HfMo$_2$ in Fd-3m, #227 by r2SCAN+rVV10 -> cell volume V 427.2 Å³, number of formula units Z 8
GeSi in P-3m1, #164 by GGA-PBEsol -> cell volume V 85.08 Å³, number of formula units Z 2
Li$_{14}$MgN$_6$Ni$_3$ in P31m, #157 by r²SCAN -> unit-cell volume 261.6 Å³, number of atoms in the cell 24
InP by Vashishta (force field) -> unit cell volume 202.1 Å³, number of formula units Z 4
As$_4$HgZn in P2$_1$/c, #14 by HSE -> unit cell volume 611.0 Å³, number of formula units Z 4
C$_2$GeSi$_5$ in Pmm2, #25 by HISS -> conventional cell volume (8 atoms) 117.0 Å³
Co$_2$FeZn in Fm-3m, #225 by GGA-PBEsol -> conventional cell volume 176.4 Å³, number of formula units Z 4, volume per atom 11.03 Å³
Mn2SnS4 in Cmmm by r2SCAN+rVV10 -> volume of the unit cell 276.6 Å³, number of formula units Z 2, volume per atom 19.76 Å³
CaScSb in I4/mmm by r2SCAN+rVV10 -> unit cell volume (Z = 4) 328.1 Å³, volume per atom 27.34 Å³
Fe$_3$Pd$_4$Si in I4/mmm, #139 by r²SCAN (remark: not the ground state) -> unit cell volume (16 atoms) 219.1 Å³
Hf$_4$NiSi in P4/mcc, #124 by r²SCAN -> unit cell volume (Z = 2) 218.6 Å³
CuAlSSe in Ama2 by HSE -> conventional cell volume (32 atoms) 649.3 Å³, volume per atom 20.29 Å³
YSn in P21/m by HSE -> unit cell volume (4 atoms) 109.5 Å³
Hf$_2$O$_6$Zr in Immm, #71 by GGA-PBEsol -> unit-cell volume 193.2 Å³, number of atoms in the cell 18
Ti2Sn in I4/mmm by GGA-PBEsol -> cell volume V (Z = 2) 106.6 Å³
S$_2$Se$_2$SnW in P-3m1, #164 by rVV10 -> volume of the conventional unit cell (Z = 1) 135.2 Å³
AsGe$_2$TaTe$_5$ in P3m1, #156 by rev-vdW-DF2 -> conventional cell volume (9 atoms) 244.0 Å³
Ta3C2As in P63/mmc by r²SCAN -> cell volume V 156.4 Å³, number of formula units Z 2, volume per atom 13.03 Å³
CdO$_2$Zn in P-4m2, #115 by GGA-PBE -> volume of the unit cell 58.25 Å³, number of formula units Z 1, volume per atom 14.56 Å³
C$_{13}$H$_7$F$_6$N$_5$ in C2/c, #15 by r2SCAN+rVV10 -> unit-cell volume (Z = 4) 1259 Å³, volume per atom 10.15 Å³
In$_2$LuMg in P4/mmm, #123 by r²SCAN -> cell volume V (4 atoms) 91.76 Å³, volume per atom 22.94 Å³
BiCd2Cl7 in P21 by HSE06+D3 -> unit-cell volume (20 atoms) 590.4 Å³
ScCo2Zn3 in Cmmm by r²SCAN -> unit cell volume 173.5 Å³, number of atoms in the cell 12
Al$_2$Ga$_3$N$_6$Y in P2, #3 by MACE-MPA-0 (machine-learned potential) -> unit cell volume 147.3 Å³, number of atoms in the cell 12, volume per atom 12.27 Å³
YPd2Ga3 in P6/mmm by r²SCAN -> unit cell volume (6 atoms) 103.6 Å³, volume per atom 17.27 Å³
CO$_2$ in Pnma, #62 by HSE06+D3 -> volume of the conventional unit cell (Z = 4) 183.7 Å³
Ca8MgZnFe6Si16O48 in C2 by r2SCAN+U -> unit cell volume 1798 Å³, number of formula units Z 2
Co$_3$FeV$_2$ in C2, #5 by GGA-PBEsol -> cell volume V (Z = 2) 131.8 Å³, volume per atom 10.98 Å³
BeNi$_8$Si$_4$Y in I4/mcm, #140 by r²SCAN -> unit cell volume 657.4 Å³, number of formula units Z 4
Cl$_6$LiOs in R-3, #148 by r²SCAN -> unit cell volume (hexagonal axes) 544.6 Å³, number of formula units Z 3
AsP$_5$Ta$_3$V$_3$ in Cm, #8 by MACE-MPA-0 (machine-learned potential) -> volume of the unit cell 354.4 Å³, number of atoms in the cell 24
Al1 Bi2 Ga1 in P3m1 by r²SCAN -> volume of the conventional unit cell 128.7 Å³, number of atoms in the cell 4, volume per atom 32.17 Å³